Simulation summary

Re$_{3}$Mo$_{4}$W$_{5}$C$_{12}$ (space group P4/mmm) was studied in r²SCAN, where its magnetic moment equals 0.00 μB per formula unit.
Within r2SCAN+rVV10, Mn2O3(OH) (space group Pmn21) is found to have a magnetic moment per formula unit of 0.38 μB.
PdSr$_{2}$Ge (space group Amm2) was studied in r²SCAN, where its net magnetic moment equals 0.00 μB/formula unit.
Within r²SCAN, ZnSc$_{3}$O (space group Pm-3m) is found to have a total magnetic moment per formula unit of 0.00 μB.
CrK$_{3}$F$_{7}$ (space group P4/mbm) was studied in r²SCAN (remark: another spin order may be lower), where its net moment per formula unit equals 2.00 μB.
Within r²SCAN, CoSc$_{2}$ (space group C2/m) is found to have a magnetic moment of 0.00 μB per formula unit.
AlAg$_{2}$Ba$_{6}$ (space group Fmmm) was studied in r2SCAN+rVV10, where its magnetic moment per formula unit equals 0.04 μB.
Within r2SCANh, Al$_{2}$YN$_{3}$ (space group Cmc2$_{1}$) is found to have a net magnetic moment of 0.00 μB per formula unit.
NiNO$_{2}$F$_{6}$ (space group Cmmm) was studied in r2SCAN+D3(BJ) (remark: another spin order may be lower), where its net moment equals 1.0 μB per formula unit.
Within r2SCAN+U, V$_{3}$Sr$_{2}$O$_{9}$ (space group Cc) is found to have a magnetic moment of 0.00 μB/formula unit.
FeBr$_{2}$ (space group Ibam) was studied in r2SCAN+U+rVV10, where its net moment equals 0.00 μB/formula unit.
Ga$_{6}$Fe$_{6}$Ho (space group Immm) was studied in r²SCAN (remark: 4f moments left out), where its magnetic moment equals 13.07 μB per formula unit.
Within r²SCAN, V$_{6}$YGe$_{6}$ (space group P6/mmm) is found to have a total magnetic moment of 0.00 μB per formula unit.
NiPdPtFe (space group Pmmm) was studied in r²SCAN, where its total magnetic moment equals 4.97 μB per formula unit.
Within PBEsol, double perovskite OsLiBa$_{2}$O$_{6}$ (remark: doubtful: the smearing may have much effect on the result) is found to have a magnetic moment per formula unit of 0.00 μB.
Within r2SCAN+rVV10, Sb2SiS6 (space group P-31c) is found to have a net moment of 0.00 μB/formula unit.
Within r²SCAN, Y7Au2Te2 (space group Imm2) is found to have a net moment of 1.66 μB per formula unit.
Ti2Cd (space group I4/mmm) was studied in r²SCAN, where its magnetic moment equals 0.00 μB/formula unit.
IrScBaO$_{6}$ (space group P312) was studied in BLYP (remark: other calculations of this phase find no net moment), where its magnetic moment per formula unit equals 1.99 μB.
SnFe (space group Cmmm) was studied in BEEF-vdW (remark: another spin order may be lower), where its net moment equals 2.01 μB per formula unit.
Y2ZnSe4 (space group Fd-3m) was studied in r²SCAN, where its total spin moment equals 0.00 μB per formula unit.
Al$_{4}$V (space group Im-3m) was studied in r²SCAN (remark: another spin order may be lower), where its net moment per formula unit equals 1.00 μB.
Within rev-vdW-DF2, PbO (space group Cmcm) is found to have a total magnetic moment of 0.00 μB/formula unit.
TaSrF$_{7}$ (space group P2$_{1}$/m) was studied in r²SCAN, where its magnetic moment equals 0.00 μB/formula unit.